Computed values

Calculations on the (10-10) surface of SrIrZn2 (R-3m) (9.9 Å thick) with PBEsol yield a specific surface energy of 1.3 J/m².